First-principles data

Within r2SCAN+SOC, Tl2HgSiSe4 (I-42m) (remark: The undoped crystal's own electrons and holes change the coefficient by 10 μV/K or more up to 10¹⁸ per cm³ at 900 K, and the second set's often at heavier doping and lower temperature too. Those values hang on the gap, and on giving electrons and holes the same relaxation time. r2SCAN usually makes a gap too narrow. HSE06 gives these bands a gap of 1.10 eV) is found to have a undoped conductivity over relaxation time (600 K) of 0.00076 ×10¹⁸ per Ω m s and a undoped conductivity over relaxation time (900 K) of 0.026 ×10¹⁸ per Ω m s.

amorphous Zr70Si30 oxide was studied in r2SCAN+rVV10 (remark: a learned potential made the glass), where its density equals 4.50 g/cm³.

Mg2Nb2Ti (I4/mmm) was studied in DFT-HSE06, where its formation energy equals 0.1 eV/atom.

K in contact with CdZnTe<sub>2</sub>(001) was studied in r2SCAN with HSE06 band edges (remark: this method failed a lab check: a barrier's change between two contacts on one III–V crystal; this method failed a lab check: a barrier's change between two nitrides or other such compounds on Si or Ge), where its electron barrier equals 0.24 eV and its hole barrier equals 1.24 eV.

La4IrPdTe2 (P2/m) was studied in r2SCAN+rVV10, where its hydrostatic bulk modulus equals 62.2 GPa.

Bi substituting for Te in Li8N2Te (I41md) (1 in 4) was studied in DD-r2SCANH, where its calculated widest gap near the Fermi level equals 3.123 eV, its calculated gap between filled and empty levels equals 0.000 eV and its largest spin moment on one atom equals 0.170 μB.

tetragonal Nb<sub>4</sub>Si<sub>3</sub> (#139) was studied in mBEEF, where its density of states within about 0.4 eV of the Fermi level equals 0.514 states/eV per atom.

Within r2SCAN+rVV10, (C12H14N2)Br2 (P-1) is found to have an energy above hull of 214 meV/atom, a cohesive energy of 4.68 eV/atom and a density of 1.83 g/cm³.

amorphous Si71P15Al14 oxide was studied in r2SCAN+rVV10 (remark: a learned potential made the glass; the cells have voids; this method failed its lab check; its conductivities tend to be low), where its Allen-Feldman thermal conductivity (100 K) equals 0.458 W/(m K), its Allen-Feldman thermal conductivity (150 K) equals 0.636 W/(m K), its Allen-Feldman thermal conductivity (200 K) equals 0.760 W/(m K), its Allen-Feldman thermal conductivity (250 K) equals 0.851 W/(m K), its Allen-Feldman thermal conductivity (400 K) equals 1.01 W/(m K) and its Allen-Feldman thermal conductivity (500 K) equals 1.08 W/(m K).

Li4GaRhO6 (C2) was studied in DFT-r2SCAN, where its site moments (Rh) equals 0.90 μB.

Within rev-vdW-DF2, tetragonal AuCuBi<sub>2</sub>O<sub>2</sub>S<sub>2</sub> (#115) (on the lattice of AgCuBi2O2S2) (remark: doubtful: the gap is so narrow that the bands may be inverted) is found to have a hole mass (harmonic mean over directions) of 0.439 m_e.

Within B3LYP, rock-salt RbI (Fm-3m) is found to have a bulk modulus of 9 GPa. Experimentally, it has a bulk modulus of 10.5 GPa (NaCl structure, 298 K, adiabatic).

orthorhombic Co<sub>6</sub>Al<sub>5</sub>Si (#65) was studied in DFT-HSE06, where its density of states within about 0.4 eV of the Fermi level equals 0.287 states/eV per atom, its spin polarisation near the Fermi level equals 13.23 % and its largest spin moment on one atom equals 0.822 μB.

Within PET-OMat-S (machine-learned potential), a sheet of Hf2TaSe4Te2 (C2/m) (1 layer) (remark: doubtful: it includes the strain energy of another functional's geometry) is found to have a formation energy of -1.0 eV/atom.

orthorhombic SrLaAgS<sub>3</sub> (#62) was studied in r2SCAN+rVV10, where its bulk over shear modulus equals 1.92, its longitudinal sound speed equals 4.26 km/s, its transverse sound speed equals 2.36 km/s, its mean sound speed equals 2.63 km/s, its Debye temperature equals 269 K and its minimum lattice thermal conductivity equals 0.59 W/(m K).

orthorhombic Rb<sub>2</sub>PtTe<sub>2</sub> (#71) was studied in DFT-HSE06, where its calculated least direct gap equals 2.29 eV, its calculated band gap with spin-orbit coupling equals 1.57 eV and its calculated least direct gap with spin-orbit coupling equals 2.16 eV.